Within HSE, ilmenite nickel titanium oxide (remark: not the ground state) is found to have a unit cell volume (hexagonal axes, 30 atoms) of 301.2 Å³. Sr5PbP2 (space group I4/mcm) was studied in r2SCAN+rVV10, where its cell volume equals 1048 Å³, its number of atoms in the cell equals 32 and its volume per atom equals 32.75 Å³. monoclinic Mg$_4$Zn$_4$P$_{12}$ON$_{24}$ (space group Cm) was studied in r2SCAN+rVV10, where its volume of the conventional unit cell equals 1044 Å³ and its number of formula units Z equals 2. Within r2SCAN+rVV10, AlMoO3(PO4) (space group P21) is found to have a unit cell volume (20 atoms) of 273.0 Å³. Within r²SCAN, monoclinic V$_2$W$_5$Mo$_5$ (space group C2/m) is found to have a cell volume of 367.9 Å³ and a number of formula units Z of 2. Within GGA-PBEsol, hexagonal Ta$_5$HfN$_6$ (space group P-62m) is found to have a unit cell volume (Z = 1) of 136.2 Å³. WTaSe4 (space group P-3m1) was studied in LDA, where its unit cell volume equals 243.3 Å³ and its number of formula units Z equals 2. Within r2SCAN+rVV10, tetragonal CsRbBr$_2$ (space group P4/mmm) is found to have a unit cell volume of 175.8 Å³ and a number of atoms in the cell of 4. Within r2SCAN+rVV10, trigonal V$_7$CH$_3$Se$_{14}$ (space group P3) is found to have a volume of the conventional unit cell of 506.2 Å³ and a number of formula units Z of 1. trigonal Sb$_2$Se (space group P-3m1) was studied in r2SCAN+rVV10, where its conventional cell volume (9 atoms) equals 261.1 Å³. Within HSE06+D3, rhombohedral aluminium monosulfide (space group R-3m) is found to have a unit cell volume (hexagonal axes, 12 atoms) of 251.4 Å³. Within GGA-PBEsol, rhombohedral PbMoF$_6$ (space group R-3m) is found to have a cell volume V (hexagonal axes) of 329.5 Å³ and a number of formula units Z of 3. Within TM, orthorhombic AgH$_2$OCl (space group Pmma) (remark: doubtful: it relaxed to a cell whose proportions differ from the given one's by over 8%) is found to have a volume of the conventional unit cell of 134.9 Å³ and a number of atoms in the cell of 10. Within HSE, tetragonal Ge$_{13}$C (space group I-4m2) is found to have a conventional cell volume of 592.4 Å³ and a number of atoms in the cell of 28. Within GGA-PBEsol, KLaHf2O6 (space group I-42m) is found to have a unit cell volume (Z = 2) of 267.3 Å³. tetragonal Zr$_8$Cu$_2$AsP (space group P4/m) was studied in r²SCAN, where its conventional cell volume equals 460.9 Å³ and its number of atoms in the cell equals 24. Within B3LYP, Tl2TeBr6 (space group P4/mnc) is found to have a volume of the unit cell of 704.9 Å³, a number of formula units Z of 2 and a volume per atom of 39.16 Å³. Within SevenNet-l3i5 (machine-learned potential), rhombohedral V$_3$Si$_2$C$_2$N$_3$ (space group R3m) is found to have a unit-cell volume (hexagonal axes) of 255.8 Å³ and a number of atoms in the cell of 30. A15 Zr3Sn (space group Pm-3n) was studied in PET-OMAD-S (machine-learned potential), where its volume of the unit cell equals 171.8 Å³, its number of atoms in the cell equals 8 and its volume per atom equals 21.48 Å³. Within r²SCAN, monoclinic SrGe$_3$Si$_4$ (space group Cm) is found to have a unit cell volume of 1702 Å³ and a number of atoms in the cell of 80. Within HSE, tetragonal Ga$_2$GeTe (space group I-42d) is found to have a cell volume (16 atoms) of 428.3 Å³. Within r2SCAN+rVV10, tetragonal KNa$_2$Mg$_2$H$_7$ (space group I4/mmm) is found to have a unit cell volume (Z = 2) of 297.8 Å³ and a volume per atom of 12.41 Å³. Within GGA-PBEsol, tetragonal BaFe$_2$Se$_4$ (space group I4/m) (remark: not the ground state) is found to have a cell volume (14 atoms) of 312.1 Å³ and a volume per atom of 22.29 Å³. Within r²SCAN, hexagonal NaCuSe (space group P6$_3$/mmc) is found to have a volume of the unit cell of 119.1 Å³ and a number of atoms in the cell of 6. Within EAM (force field), omega-tantalum metal (space group P6/mmm) is found to have a cell volume (3 atoms) of 52.28 Å³ and a volume per atom of 17.43 Å³. wurtzite-derived beryllium silicon nitride was studied in GGA-PBE, where its conventional cell volume equals 135.7 Å³ and its number of atoms in the cell equals 16. B2 cadmium(II) oxide was studied in r2SCAN-L, where its cell volume V equals 24.74 Å³ and its number of atoms in the cell equals 2. orthorhombic Ca$_2$NiIn$_3$ (space group Pmm2) was studied in r²SCAN, where its cell volume V equals 147.4 Å³ and its number of atoms in the cell equals 6. Cu3Mo13 (space group Amm2) was studied in r²SCAN, where its unit cell volume equals 481.0 Å³ and its number of atoms in the cell equals 32. rhombohedral germanium monoselenide (space group R3m) was studied in r²SCAN, where its unit-cell volume (hexagonal axes, 6 atoms) equals 143.0 Å³ and its volume per atom equals 23.83 Å³. Within HSE06+D3, MgS (space group F-43m) is found to have a cell volume V of 175.0 Å³ and a number of formula units Z of 4. Within r²SCAN, InSb2 (space group P6/mmm) is found to have a unit cell volume of 83.75 Å³, a number of formula units Z of 1 and a volume per atom of 27.92 Å³.